formula & space group & theory & result \\
\hline
In2Ga2Te3S & Fmm2 & r2SCAN & volume of the unit cell 939.5 Å³; number of atoms in the cell 32 \\
Si4GeSn3 & P2 & PET-OMat-S (machine-learned potential) & unit-cell volume 209.5 Å³; number of formula units Z 1 \\
ZrS2 (zirconium sulfide) & P6_3mc & LDA & cell volume 128.0 Å³; number of atoms in the cell 6 \\
Ra9Pr4W11O48 & P-4 & r2SCAN & cell volume (72 atoms) 1219 Å³ \\
simple cubic As & - & rev-vdW-DF2 & unit cell volume (1 atom) 20.53 Å³ \\
V3C2 & Cmcm & MACE-MPA-0 (machine-learned potential) & volume of the unit cell (Z = 4) 196.8 Å³ \\
Sc8Co2Ag intermetallic & Imm2 & r2SCAN & unit cell volume 445.5 Å³; number of formula units Z 2; volume per atom 20.25 Å³ \\
NiTlS (nickel thallium sulfide) & C2/m & r²SCAN+rVV10 & unit cell volume 242.2 Å³; number of formula units Z 4 \\
LiScSe2 (lithium scandium selenide) & R-3m & r2SCAN & conventional cell volume (hexagonal axes, Z = 3) 247.6 Å³ \\
AgInS (silver indium sulfide) & Ima2 & vdW-DF-cx & unit cell volume 610.1 Å³; number of atoms in the cell 24 \\
Sn5C (tin carbide) & Pmma & r2SCAN & unit cell volume 1485 Å³; number of formula units Z 8 \\
PbHfO3 (lead hafnium oxide) & P4mm & PBE+U & unit cell volume 73.21 Å³; number of atoms in the cell 5; volume per atom 14.64 Å³ \\